nickel(II) arsenate (P-1, #2) (at 600 kelvin) was studied in r2SCAN+U, where its 3rd-order/2nd-order force ratio in percent for thermal displacements with classical statistics equals 21, its 4ph percentage of the scattering rate of heat-carrying modes equals 20 and its percent of lattice heat conduction due to interband phonon tunneling equals 22. ZnMgTe2 (Pmn2_1, #31) (at 300 kelvin) was studied in r2SCAN+rVV10, where its 3rd-order/2nd-order force ratio in percent for thermal displacements with classical statistics equals 22, its 4ph percentage of the scattering rate of heat-carrying modes equals 18 and its percent of lattice heat conduction due to interband phonon tunneling equals 1. Within DFT-r2SCAN, LN-type zinc metatitanate (at 600 kelvin) is found to have a 3rd-order/2nd-order force ratio in percent for thermal displacements with classical statistics of 22, a 4ph percentage of the scattering rate of heat-carrying modes of 18 and a percent of lattice heat conduction due to interband phonon tunneling of 30. Within r2SCAN+U, VCoMg14O16 (Pmmm, #47) (at 600 kelvin) is found to have a 3rd-order/2nd-order force ratio in percent for thermal displacements with classical statistics of 18 and a 4ph percentage of the scattering rate of heat-carrying modes of 9. SD-Li2PO2N (at 300 kelvin) was studied in DFT-r2SCAN, where its 3rd-order/2nd-order force ratio in percent for thermal displacements with classical statistics equals 15, its 4ph percentage of the scattering rate of heat-carrying modes equals 5 and its percent of lattice heat conduction due to interband phonon tunneling equals 2. Within DFT-r2SCAN, SnCu3 (Cmcm, #63) (at 300 kelvin) is found to have a 3rd-order/2nd-order force ratio in percent for thermal displacements with classical statistics of 24 and a 4ph percentage of the scattering rate of heat-carrying modes of 14. Ba3P6O6N8 (P-3, #147) (at 300 kelvin) was studied in DFT-r2SCAN, where its 3rd-order/2nd-order force ratio in percent for thermal displacements with classical statistics equals 13, its 4ph percentage of the scattering rate of heat-carrying modes equals 6 and its percent of lattice heat conduction due to interband phonon tunneling equals 6. Ca3GeO (Pnma) (at 300 K) was studied in DFT-r2SCAN, where its 3rd-order/2nd-order force ratio in percent for thermal displacements with classical statistics equals 15, its 4ph percentage of the scattering rate of heat-carrying modes equals 14 and its percent of lattice heat conduction due to interband phonon tunneling equals 16. Within DFT-r2SCAN, perovskite samarium scandate (at 600 kelvin) is found to have a 3rd-order/2nd-order force ratio in percent for thermal displacements with classical statistics of 20, a 4ph percentage of the scattering rate of heat-carrying modes of 21 and a percent of lattice heat conduction due to interband phonon tunneling of 26. Ag2Sc2TiS6 (P-31m) (at 300 K) was studied in DFT-r2SCAN, where its 3rd-order/2nd-order force ratio in percent for thermal displacements with classical statistics equals 20, its 4ph percentage of the scattering rate of heat-carrying modes equals 23 and its percent of lattice heat conduction due to interband phonon tunneling equals 34. RuCoSr2O6 (C2/m, #12) (at 300 kelvin) was studied in r2SCAN+U, where its 3rd-order/2nd-order force ratio in percent for thermal displacements with classical statistics equals 16, its 4ph percentage of the scattering rate of heat-carrying modes equals 11 and its percent of lattice heat conduction due to interband phonon tunneling equals 11. Within r2SCAN+rVV10, CoTmCsS3 (Cmcm, #63) (at 300 kelvin) is found to have a 3rd-order/2nd-order force ratio in percent for thermal displacements with classical statistics of 20, a 4ph percentage of the scattering rate of heat-carrying modes of 13 and a percent of lattice heat conduction due to interband phonon tunneling of 3. Within r2SCAN+rVV10, MoCu2Se4 (P-42m, #111) (at 600 kelvin) is found to have a 3rd-order/2nd-order force ratio in percent for thermal displacements with classical statistics of 25, a 4ph percentage of the scattering rate of heat-carrying modes of 19 and a percent of lattice heat conduction due to interband phonon tunneling of 5. Within DFT-r2SCAN, Sc2MnSe4 (C2/m, #12) (at 600 kelvin) is found to have a 3rd-order/2nd-order force ratio in percent for thermal displacements with classical statistics of 27, a 4ph percentage of the scattering rate of heat-carrying modes of 14 and a percent of lattice heat conduction due to interband phonon tunneling of 16. Within r2SCAN+rVV10, PdPS (Pbcn) (at 300 K) is found to have a 3rd-order/2nd-order force ratio in percent for thermal displacements with classical statistics of 14, a 4ph percentage of the scattering rate of heat-carrying modes of 6 and a percent of lattice heat conduction due to interband phonon tunneling of 0.00. Within r2SCAN+U, Li2MnSiO4 (Pmn21) (at 600 K) is found to have a 3rd-order/2nd-order force ratio in percent for thermal displacements with classical statistics of 22, a 4ph percentage of the scattering rate of heat-carrying modes of 10 and a percent of lattice heat conduction due to interband phonon tunneling of 11.